Computed values

r²SCAN+D3(BJ)-ATM predicts that Ba$_{4}$Mg$_{3}$ZnGe$_{4}$ (Imm2, #44) (remark: doubtful: it includes the strain energy of another functional's geometry) has an energy of mixing ΔE$_{mix}$ (reference states: BaZnGe and BaMgGe, both in space group P63/mmc) of 11.28 meV/atom.